1. PuB$_{2}$C in No. 166: PET-OMat-S (machine-learned potential) volume of the unit cell (hexagonal axes) 401.1 Å³, number of formula units Z 9
2. KCsSe in No. 74: PBE cell volume V (12 atoms) 742.2 Å³, volume per atom 61.85 Å³
3. W$_{2}$Nb in No. 227: mBEEF unit cell volume (Z = 8) 406.1 Å³, volume per atom 16.92 Å³
4. Ru$_{4}$Ba$_{2}$As$_{3}$P in No. 38: r²SCAN cell volume 422.1 Å³, number of formula units Z 2
5. TeAsBr in No. 12: SCAN+rVV10 unit-cell volume 342.0 Å³, number of formula units Z 4, volume per atom 28.50 Å³
6. AlCu$_{6}$Sr in No. 71: r²SCAN unit cell volume 261.0 Å³, number of atoms in the cell 16, volume per atom 16.31 Å³
7. CaSrBaSiCl$_{2}$ in No. 44: r²SCAN conventional cell volume (12 atoms) 386.5 Å³
8. Mg$_{3}$BeS$_{2}$Se$_{2}$ in No. 160: PET-OMAD-S (machine-learned potential) cell volume V (hexagonal axes) 527.0 Å³, number of formula units Z 3
9. BaSmFe2O5 in P4/mmm: r²SCAN conventional cell volume 118.0 Å³, number of atoms in the cell 9
10. Ni$_{3}$CuRu$_{2}$W$_{2}$ in No. 69: MACE-MPA-0 (machine-learned potential) unit cell volume (Z = 4) 412.4 Å³, volume per atom 12.89 Å³
11. WZnN$_{2}$ in No. 194: r²SCAN unit cell volume 79.15 Å³, number of formula units Z 2, volume per atom 9.893 Å³
12. Ge$_{9}$Si$_{2}$C$_{5}$ in No. 6: PET-MAD-S 1.6 (machine-learned potential) conventional cell volume 263.1 Å³, number of formula units Z 1, volume per atom 16.44 Å³
13. AgMnF4 in P21/c: r2SCAN+rVV10 unit-cell volume (12 atoms) 154.8 Å³
14. Cu$_{7}$Ag$_{2}$ in No. 139: PBEsol conventional cell volume 225.9 Å³, number of formula units Z 2, volume per atom 12.55 Å³
15. chalcopyrite InAgS$_{2}$ in No. 122: PBE unit cell volume 404.0 Å³, number of formula units Z 4
16. ScFeLi$_{2}$O$_{4}$ in No. 119: r2SCAN+U unit cell volume (Z = 2) 152.0 Å³
17. Bi$_{2}$In$_{15}$Ba$_{2}$ in No. 166: r²SCAN volume of the conventional unit cell (hexagonal axes) 1668 Å³, number of atoms in the cell 57
18. YNiAl2 in Cmcm: r²SCAN conventional cell volume (16 atoms) 283.4 Å³
19. CdBeSe$_{2}$ in No. 31: PBEsol volume of the conventional unit cell (8 atoms) 174.0 Å³
20. HfAl$_{2}$S$_{5}$ in No. 119: r2SCAN+rVV10 volume of the conventional unit cell (128 atoms) 2561 Å³
21. SnBe$_{2}$GeP$_{2}$As$_{2}$ in No. 5: HSE06 unit-cell volume (16 atoms) 315.1 Å³
22. NiCa$_{23}$Ge$_{4}$O$_{32}$ in No. 65: HSE06 unit cell volume 1639 Å³, number of atoms in the cell 120
23. LuNbS2O2 in C2, monoclinic: SevenNet-l3i5+D3(BJ) (machine-learned potential) unit cell volume 393.0 Å³, number of formula units Z 4, volume per atom 16.38 Å³
24. TiCrCa$_{2}$O$_{6}$ in No. 14: r²SCAN volume of the unit cell (Z = 2) 215.8 Å³, volume per atom 10.79 Å³